At the r2SCAN meta-GGA level, the (110) surface of NaCaBiO4 (space group Pnma) shows a surface energy of 0.95 J/m².

According to r2SCAN meta-GGA, the (100) surface of Cs4ZnSe3 (space group P21/m) has a surface energy of 0.16 J/m².

According to r2SCAN meta-GGA, A15 Nb$_{3}$Si(210) has a surface energy of 2.23 J/m².

According to r2SCAN meta-GGA, MnAl(100) (space group Pmma, orthorhombic) (MnAl termination above MnAl) has a surface energy of 1.60 J/m².

At the N12 level, the (010) surface of BaSnS3 (space group Pnma) (7.9 Å film) (remark: doubtful: it includes the strain energy of another functional's geometry) shows a surface energy of 0.28 J/m².

According to r2SCAN meta-GGA, L10 VRh(001) (a half-occupied layer of Rh termination above V) has a surface energy of 2.79 J/m².

At the DFT (PBEsol) level, Zr$_{4}$C$_{2}$SbS(11$\bar{2}$0) (space group P$\bar{6}$m2, hexagonal) (thickness t = 6.8 Å) shows a surface energy of 2.15 J/m².

According to r2SCAN meta-GGA, YCo$_{4}$Si(041) (space group Cmmm, orthorhombic) has a surface energy of 1.92 J/m².